Computed values

Q: What does PBE0 give for NdB6 in Pm-3m?
A: The unit cell volume is 69.86 Å³ and the number of formula units Z is 1.

Task: estimate the r²SCAN result for Cu7 Nb6 in R-3m, rhombohedral.
Answer: unit cell volume (hexagonal axes) 563.2 Å³ and number of atoms in the cell 39

Q: What does revPBE+D3(BJ) give for wurtzite CdSe?
A: The unit cell volume is 114.3 Å³ and the number of atoms in the cell is 4.

Q: What does PBE give for Ba1 Pd4 Sn2 in I4/mcm, tetragonal?
A: The unit cell volume is 601.4 Å³ and the number of atoms in the cell is 28.

Q: What does LDA give for 2H-Ge?
A: The unit cell volume (4 atoms) is 89.15 Å³ and the volume per atom is 22.29 Å³.

Q: What does rev-vdW-DF2 give for C3 Ge1 Si2 in P3m1, trigonal?
A: The unit cell volume is 69.93 Å³ and the number of atoms in the cell is 6.

Q: What does r²SCAN give for N1 U1 in R-3m, rhombohedral?
A: The unit cell volume (hexagonal axes) is 88.80 Å³ and the number of formula units Z is 3.

Q: What does GFN1-xTB (tight binding) give for PbSi4C3Ge2 in P3m1?
A: The unit cell volume (10 atoms) is 160.6 Å³.

Q: What does OFR2 give for Al6 Ir1 Ni6 Si2 in R-3m, rhombohedral?
A: The unit cell volume (hexagonal axes) is 554.9 Å³ and the number of formula units Z is 3.

Task: estimate the HSE06 result for As3 Ga1 In3 Sb1 in Amm2, orthorhombic.
Answer: unit cell volume 457.3 Å³ and number of atoms in the cell 16

Task: estimate the r2SCAN+SOC result for Ag2HgGaF6 in C2/m.
Answer: unit cell volume (20 atoms) 269.3 Å³ and volume per atom 13.46 Å³

Task: estimate the PBEsol result for Al3 As2 In1 Sb2 in R3m, rhombohedral.
Answer: unit cell volume (hexagonal axes) 653.7 Å³ and number of atoms in the cell 24

Q: What does MACE-MPA-0 (machine-learned potential) give for MoRu in Pm-3m?
A: The unit cell volume (2 atoms) is 29.97 Å³ and the volume per atom is 14.99 Å³.

Q: What does r2SCAN+U give for Cr1 Ga1 O5 Sr2 in Ima2, orthorhombic?
A: The unit cell volume (36 atoms) is 476.6 Å³.

Task: estimate the SevenNet-l3i5 (machine-learned potential) result for C2 Nb3 Si2 V1 in Pm, monoclinic.
Answer: unit cell volume (Z = 1) 108.2 Å³

Task: estimate the r²SCAN result for Ir1 Ni4 Ta1 in F-43m, cubic.
Answer: unit cell volume (24 atoms) 287.0 Å³

Task: estimate the MACE-MPA-0 (machine-learned potential) result for Co1 Fe1 in P3m1, trigonal.
Answer: unit cell volume 69.88 Å³ and number of formula units Z 3

Task: estimate the GFN1-xTB (tight binding) result for Al1 As1 Ga1 P1 in Pmm2, orthorhombic.
Answer: unit cell volume 88.84 Å³ and number of formula units Z 1

Q: What does r²SCAN give for Hf1 P2 Ru2 in I4/mmm, tetragonal?
A: The unit cell volume (10 atoms) is 144.6 Å³.

Task: estimate the r²SCAN result for Ba4 Ce3 O11 in P-1, triclinic.
Answer: unit cell volume 622.4 Å³, number of atoms in the cell 36 and volume per atom 17.29 Å³

Task: estimate the r²SCAN result for Ge7 Pd6 Pt2 Si1 in Cm, monoclinic.
Answer: unit cell volume 513.8 Å³, number of atoms in the cell 32 and volume per atom 16.05 Å³

Q: What does PBEsol give for CaCd2ZnTe4 in R3m?
A: The unit cell volume (hexagonal axes) is 825.8 Å³, the number of atoms in the cell is 24 and the volume per atom is 34.41 Å³.

Task: estimate the SevenNet-l3i5 (machine-learned potential) result for I5 K2 P1 in I4mm, tetragonal.
Answer: unit cell volume 704.8 Å³, number of atoms in the cell 16 and volume per atom 44.05 Å³

Task: estimate the PBE result for Cd1 O6 Sb2 in P-31m, trigonal.
Answer: unit cell volume (Z = 1) 121.0 Å³